DFT results

- luzonite-type Al0.25Ga0.75As: DFT (PBEsol) average linear CTE at 300 K 5.488 10⁻⁶/K, average Grüneisen parameter at 300 K 0.690, Cp at 300 K 46.06 J/(mol K), standard entropy at 298.15 K 63.42 J/(mol K)
- Li3Be4Si4 (#139), element: Li: PBEsol, harmonic, at constant volume harmonic Cv(298 K) from PBEsol 221 J/(mol K)
- B20 CoSi: DFT (PBEsol) lowest optical phonon frequency at Γ (imaginary shown as negative) 202.8 1/cm, average linear CTE at 300 K 8.256 10⁻⁶/K, average Grüneisen parameter at 300 K 1.812, Cp at 300 K 42.66 J/(mol K), standard entropy at 298.15 K 40.16 J/(mol K); vs expt.: linear thermal expansion coefficient = 10.6 10⁻⁶/K (300 to 1073 K), heat capacity = 44.335 J/(mol K) (298.15 K), standard entropy = 10.3 cal/(mol K) (single crystal, 298 K)
- CaMg2Bi2 (#164), under 4 GPa pressure: DFT (PBEsol) standard entropy at 298.15 K 188.15 J/(mol K)
- TbAgO2 (#166): PBEsol, quasi-harmonic to first order, at constant pressure, with the electrons' part, if any constant-pressure heat capacity at 300 K calculated with PBEsol 84.0 J/(mol K)
- Sc3RuC4 (#71): a learned potential, harmonic, on a structure that the potential relaxed and DFT didn't MLIP ratio of the top to the bottom of the first phonon gap (1 if gapless) 1.16, MLIP zero-point energy E_ZPE 77.7 meV/atom, vibrational contribution to the entropy at T = 298 K (ML potential) 127.2 J/(mol K)
- Zn3NbN4 (#215): PBEsol, quasi-harmonic to first order, at constant pressure, with the electrons' part, if any constant-pressure heat capacity at 300 K calculated with PBEsol 161.6 J/(mol K)
- hcp Ti: PET-OMAD-S (machine-learned potential) lowest optical phonon frequency at Γ (imaginary shown as negative) 135.8 1/cm, average linear CTE at 300 K 3.941 10⁻⁶/K, average Grüneisen parameter at 300 K 0.555, Cp at 300 K 23.33 J/(mol K), standard entropy at 298.15 K 30.18 J/(mol K); vs expt.: linear thermal expansion coefficient = 8.9 10⁻⁶/K (hcp, 293 to 473 K), Grüneisen parameter = 1.2, heat capacity = 25 J/(mol K) (at STP), standard entropy = 7.24 cal/(mol K) (α, 298 K)
- Ba3Lu2O6 (#167), element: Lu: r2SCAN, harmonic, at constant volume harmonic heat capacity CV at 298 K (r2SCAN) 240 J/(mol K)
- rock-salt SnSe (#225): DFT (LDA) average linear CTE at 300 K 18.19 10⁻⁶/K, average Grüneisen parameter at 300 K 2.070, Cp at 300 K 50.60 J/(mol K), standard entropy at 298.15 K 91.98 J/(mol K); vs expt.: SnSe (Pnma): standard entropy = 92 J/(mol K); SnSe (α, Pnma): heat capacity = 51.9 J/(mol K) (298.15 K, assessed from calorimetry)
- W4ReP4 (#87): PET-OMAD, quasi-harmonic to first order, at constant pressure (on a structure that the potential relaxed and DFT didn't) Cp at 300 K (MLIP) 202.5 J/(mol K)
- AuScF6 (#2): a learned potential, harmonic, on a structure that the potential relaxed and DFT didn't MLIP ratio of the top to the bottom of the first phonon gap (1 if gapless) 1, MLIP zero-point energy E_ZPE 53.4 meV/atom, vibrational contribution to the entropy at T = 298 K (ML potential) 222.4 J/(mol K)
- half-Heusler LuNiSb: PET-OMAD-S (machine-learned potential) lowest optical phonon frequency at Γ (imaginary shown as negative) 155.9 1/cm, average linear CTE at 300 K 11.23 10⁻⁶/K, average Grüneisen parameter at 300 K 1.739, Cp at 300 K 73.17 J/(mol K), standard entropy at 298.15 K 112.32 J/(mol K)
- NaCl-type BaTe: DFT (LDA) average linear CTE at 300 K 13.48 10⁻⁶/K, average Grüneisen parameter at 300 K 1.431, Cp at 300 K 50.02 J/(mol K), standard entropy at 298.15 K 98.26 J/(mol K); vs expt.: standard entropy = 99.6 J/(mol K) (298 K)
- fcc ScH2: r2SCAN, harmonic, at constant volume harmonic heat capacity CV at 298 K (r2SCAN) 29.7 J/(mol K)
- rock-salt ZrN (#225): PET-OMAD-S (machine-learned potential) average linear CTE at 300 K 6.835 10⁻⁶/K, average Grüneisen parameter at 300 K 1.786, Cp at 300 K 39.50 J/(mol K), standard entropy at 298.15 K 37.98 J/(mol K); vs expt.: linear thermal expansion coefficient = 7.24 10⁻⁶/K (fcc), heat capacity = 9.65 cal/(mol K) (298.15 K, low-temperature calorimetry), standard entropy = 9.29 cal/(mol K) (298 K, S298 - S0, without zero-point entropy)
- LaB6 (#221): DFT (PBEsol) lowest optical phonon frequency at Γ (imaginary shown as negative) 185.2 1/cm, average linear CTE at 300 K 5.080 10⁻⁶/K, average Grüneisen parameter at 300 K 1.217, Cp at 300 K 96.60 J/(mol K), standard entropy at 298.15 K 83.72 J/(mol K); vs expt.: linear thermal expansion coefficient = 6.4 10⁻⁶/K (mean from 293 K to between 773 and 1073 K, X-ray lattice constants), heat capacity = 96.9 J/(mol K) (298.15 K), standard entropy = 83.16 J/(mol K) (298 K)
- InBN2 (#115): PET-OMAD-S (machine-learned potential) standard entropy at 298.15 K 54.80 J/(mol K)
- antifluorite Li2Se (#225): PET-OMAD-S (machine-learned potential) average linear CTE at 300 K 25.52 10⁻⁶/K, average Grüneisen parameter at 300 K 1.260, Cp at 300 K 67.38 J/(mol K), standard entropy at 298.15 K 76.83 J/(mol K); vs expt.: heat capacity = 71.47 J/(mol K) (298.15 K), standard entropy = 71.13 J/(mol K) (298.15 K)
- AcPaO4 (#227): PET-MAD corrected by r2SCAN, by thermodynamic integration melting temperature Tm 2142 K, heat of fusion by a potential corrected by DFT 99.6 kJ/mol, relative volume change upon melting from a DFT-corrected interatomic potential 9.0 %
- ZrBeB (#194): PBEsol, harmonic upper bound over lower bound of the lowest phononic bandgap from DFT-PBEsol (taken as 1 without a gap) 1.34, ZPE (PBEsol) 77.3 meV/atom, harmonic lattice entropy at 298 K from PBEsol phonons 45.6 J/(mol K)
- Pd2InAl (Fm-3m): a learned potential, harmonic, on a structure that the potential relaxed and DFT didn't MLIP ratio of the top to the bottom of the first phonon gap (1 if gapless) 1.13, MLIP zero-point energy E_ZPE 26.0 meV/atom, vibrational contribution to the entropy at T = 298 K (ML potential) 155.6 J/(mol K)
- CNSeI (#62): a learned potential, harmonic, on a structure that the potential relaxed and DFT didn't MLIP ratio of the top to the bottom of the first phonon gap (1 if gapless) 1.36, MLIP zero-point energy E_ZPE 65.2 meV/atom, vibrational contribution to the entropy at T = 298 K (ML potential) 152.0 J/(mol K)
- CaGaGeH (#156): DFT (PBEsol) standard entropy at 298.15 K 107.52 J/(mol K)